First-principles data

formula & symmetry & theory & result \\
\hline
rhombohedral MgZn$_{6}$Ga$_{8}$ & No. 148 & DFT-r2SCAN & imaginary part of the interband dielectric function at 0.5 eV 213; imaginary part of the interband dielectric function at 0.75 eV 124; imaginary part of the interband dielectric function at 1 eV 80; imaginary part of the interband dielectric function at 1.25 eV 58; imaginary part of the interband dielectric function at 1.5 eV 43; imaginary part of the interband dielectric function at 2 eV 25 \\
tetragonal Ti$_{4}$GaAl & No. 123 & DFT-r2SCAN & imaginary part of the interband dielectric function at 3 eV 14; imaginary part of the interband dielectric function at 5 eV 7.0 \\
orthorhombic Sc$_{2}$CuSi & No. 38 & DFT-r2SCAN & imaginary part of the interband dielectric function at 3 eV 8.3; imaginary part of the interband dielectric function at 5 eV 8.8 \\
Sr2Mg & P4/mmm & DFT-r2SCAN & imaginary part of the interband dielectric function at 3 eV 3.6; imaginary part of the interband dielectric function at 5 eV 1.3 \\
tetragonal LaPd$_{4}$Sb$_{2}$ & No. 136 & DFT-r2SCAN & imaginary part of the interband dielectric function at 0.5 eV 58; imaginary part of the interband dielectric function at 0.75 eV 37; imaginary part of the interband dielectric function at 1 eV 31; imaginary part of the interband dielectric function at 1.25 eV 24; imaginary part of the interband dielectric function at 1.5 eV 21; imaginary part of the interband dielectric function at 2 eV 15 \\
rhombohedral AgAl$_{3}$ & No. 166 & DFT-r2SCAN & imaginary part of the interband dielectric function at 3 eV 11; imaginary part of the interband dielectric function at 5 eV 2.1 \\
monoclinic Ag$_{5}$Au$_{6}$Zn & No. 12 & DFT-r2SCAN & imaginary part of the interband dielectric function at 3 eV 5.5; imaginary part of the interband dielectric function at 5 eV 4.3 \\
monoclinic CaY$_{2}$ScS$_{4}$ & No. 10 & DFT-r2SCAN & imaginary part of the interband dielectric function at 0.5 eV 43; imaginary part of the interband dielectric function at 0.75 eV 12; imaginary part of the interband dielectric function at 1 eV 4.2; imaginary part of the interband dielectric function at 1.25 eV 2.5; imaginary part of the interband dielectric function at 1.5 eV 2.0; imaginary part of the interband dielectric function at 2 eV 1.3 \\
tetragonal Sr$_{2}$RhPd$_{4}$Sb$_{3}$ & No. 115 & DFT-r2SCAN & imaginary part of the interband dielectric function at 0.5 eV 64; imaginary part of the interband dielectric function at 0.75 eV 30; imaginary part of the interband dielectric function at 1 eV 22; imaginary part of the interband dielectric function at 1.25 eV 21; imaginary part of the interband dielectric function at 1.5 eV 18; imaginary part of the interband dielectric function at 2 eV 11 \\
tetragonal Sr$_{2}$Cu$_{3}$GaAl$_{4}$ & No. 115 & DFT-r2SCAN & imaginary part of the interband dielectric function at 3 eV 8.4; imaginary part of the interband dielectric function at 5 eV 5.2 \\
orthorhombic ZrTaSi & No. 62 & DFT-r2SCAN & imaginary part of the interband dielectric function at 3 eV 14; imaginary part of the interband dielectric function at 5 eV 10 \\
rhombohedral Ni$_{6}$ZnP & No. 166 & DFT-r2SCAN & imaginary part of the interband dielectric function at 0.5 eV 89; imaginary part of the interband dielectric function at 0.75 eV 55; imaginary part of the interband dielectric function at 1 eV 37; imaginary part of the interband dielectric function at 1.25 eV 28; imaginary part of the interband dielectric function at 1.5 eV 22; imaginary part of the interband dielectric function at 2 eV 18 \\